DFT results

## BiCu3Ni4O12 (Im-3)
r²SCAN+DMFT at 600 K, paramagnetic results
PM-state E_gap (DMFT): 0.0 eV

## Sr3Zn2In2 (C2/m)
r2SCAN results
intensity reflection coefficient at 450 nm: 48 %
intensity reflection coefficient at 550 nm: 56 %
intensity reflection coefficient at 633 nm: 65 %
intensity reflection coefficient at 650 nm: 66 %